Simulation summary

r2SCAN gives trivanadium tetrasulfide (V3S4) (space group P63/m) a constant-pressure heat capacity at 300 K of 157.5 J/(mol K), a specific heat c at T = 300 K of 0.560 J/g·K and an electronic specific heat C_el of 2.1 J/(mol K).
r2SCAN predicts that MnP-type zirconium monotelluride (ZrTe) has a constant-pressure heat capacity at 300 K of 49.2 J/(mol K), a specific heat c at T = 300 K of 0.225 J/g·K and an electronic specific heat C_el of 0.6 J/(mol K).
r2SCAN predicts that scandium digermanide (ScGe2) (space group Cmcm) has a constant-pressure heat capacity at 300 K of 72.9 J/(mol K), a specific heat c at T = 300 K of 0.384 J/g·K and an electronic specific heat C_el of 0.9 J/(mol K).
r2SCAN gives Co2AlSi2 (space group P-3m1) a constant-pressure heat capacity at 300 K of 109.0 J/(mol K), a specific heat c at T = 300 K of 0.542 J/g·K and an electronic specific heat C_el of 1.0 J/(mol K).
r2SCAN gives HfTi7N8 (space group Fm-3m) a constant-pressure heat capacity at 300 K of 312 J/(mol K), a specific heat c at T = 300 K of 0.498 J/g·K and an electronic specific heat C_el of 5 J/(mol K).
r2SCAN gives L12 CuNi3 a constant-pressure heat capacity at 300 K of 96.8 J/(mol K), a specific heat c at T = 300 K of 0.404 J/g·K and an electronic specific heat C_el of 2.8 J/(mol K).
r2SCAN predicts that oP10-chromium tetraboride (CrB4) has a constant-pressure heat capacity at 300 K of 70.0 J/(mol K), a specific heat c at T = 300 K of 0.735 J/g·K and an electronic specific heat C_el of 0.5 J/(mol K).
r2SCAN gives antiperovskite CInTi3 a constant-pressure heat capacity at 300 K of 108.0 J/(mol K), a specific heat c at T = 300 K of 0.400 J/g·K and an electronic specific heat C_el of 2.5 J/(mol K).
r2SCAN predicts that W2C (space group P-31m) has a constant-pressure heat capacity at 300 K of 61.2 J/(mol K), a specific heat c at T = 300 K of 0.161 J/g·K and an electronic specific heat C_el of 1.2 J/(mol K).
r2SCAN gives ordered Zr0.5Ti0.5N (space group P4/mmm) a constant-pressure heat capacity at 300 K of 40.6 J/(mol K), a specific heat c at T = 300 K of 0.486 J/g·K and an electronic specific heat C_el of 0.6 J/(mol K).
r2SCAN gives B2 CdYb a constant-pressure heat capacity at 300 K of 52.4 J/(mol K), a specific heat c at T = 300 K of 0.183 J/g·K and an electronic specific heat C_el of 2.0 J/(mol K).
r2SCAN predicts that orthorhombic platinum monogermanide (PtGe) has a constant-pressure heat capacity at 300 K of 49.4 J/(mol K), a specific heat c at T = 300 K of 0.184 J/g·K and an electronic specific heat C_el of 0.4 J/(mol K).
r2SCAN gives NbRh3 (space group Pm-3m) a constant-pressure heat capacity at 300 K of 97.2 J/(mol K), a specific heat c at T = 300 K of 0.242 J/g·K and an electronic specific heat C_el of 1.6 J/(mol K).
r2SCAN gives Mg4Ir7As6 (space group Im-3m) a constant-pressure heat capacity at 300 K of 411 J/(mol K), a specific heat c at T = 300 K of 0.217 J/g·K and an electronic specific heat C_el of 3 J/(mol K).
r2SCAN gives InNTi2 (space group P63/mmc) a constant-pressure heat capacity at 300 K of 86.0 J/(mol K), a specific heat c at T = 300 K of 0.382 J/g·K and an electronic specific heat C_el of 1.6 J/(mol K).